When monoclinic AlRhO2(OH)2 (space group Pm) is calculated with r2SCAN+rVV10, the volume of the unit cell (Z = 1) is 60.80 Å³.
We ran SevenNet-l3i5+D3(BJ) (machine-learned potential) on orthorhombic Ca2CdSb2 (space group Pnma) and found that its volume of the unit cell (Z = 4) is 563.6 Å³.
We ran DFT (r2SCAN) on monoclinic NaLiNb2O6 (space group Pc) and found that its volume of the unit cell is 227.8 Å³, its number of formula units Z is 2 and its volume per atom is 11.39 Å³.
When trigonal ordered Sn0.5Ge0.5 (space group P3m1) is calculated with DFT-PBEsol, the volume of the unit cell is 344.9 Å³ and the number of atoms in the cell is 12.
When monoclinic SrCaSn3O8 (space group Cm) is calculated with rigid-ion Morse (force field), the volume of the unit cell (26 atoms) is 378.1 Å³.
We ran CAM-B3LYP on VIrGe (space group F-43m) and found that its volume of the unit cell is 194.2 Å³ and its number of formula units Z is 4.
When triclinic CsCdZn3Ga3Al2Te3Se9 (space group P1) is calculated with r2SCAN+rVV10, the volume of the unit cell is 593.8 Å³ and the number of atoms in the cell is 22.
We ran DFT (r2SCAN) on monoclinic Li2ScRhO4 (space group P2/m) and found that its volume of the unit cell is 76.77 Å³ and its number of formula units Z is 1.
We ran PET-MAD-S 1.6 (machine-learned potential) on hexagonal ZnS (space group P63/mmc) and found that its volume of the unit cell is 65.60 Å³ and its number of formula units Z is 2.
When tetragonal Co2TaSi3 (space group P-4m2) is calculated with hybrid DFT (HSE06), the volume of the unit cell is 82.15 Å³ and the number of atoms in the cell is 6.
We ran MACE-MPA-0+D3(BJ) (machine-learned potential) on trigonal SbTeBr (space group P3m1) and found that its volume of the unit cell is 101.3 Å³ and its number of formula units Z is 1.
When monoclinic Zr2SSe2Te (space group Cm) is calculated with rVV10, the volume of the unit cell is 325.4 Å³, the number of formula units Z is 2 and the volume per atom is 27.12 Å³.
When ZrTi5S8 (space group Cmmm) is calculated with DFT (r2SCAN), the volume of the unit cell is 480.5 Å³ and the number of formula units Z is 2.
When hexagonal Zr3Pd2NiAl3 (space group P-62m) is calculated with MACE-MPA-0 (machine-learned potential) (remark: doubtful: it relaxed to a cell whose proportions differ from the given one's by over 8%), the volume of the unit cell is 155.6 Å³, the number of formula units Z is 1 and the volume per atom is 17.29 Å³.
When tetragonal NiAg8 (space group I4/mmm) is calculated with DFT (r2SCAN), the volume of the unit cell (Z = 2) is 296.7 Å³ and the volume per atom is 16.48 Å³.
When rock salt CsF is calculated with DFT-PBEsol, the volume of the unit cell is 211.4 Å³, the number of formula units Z is 4 and the volume per atom is 26.42 Å³.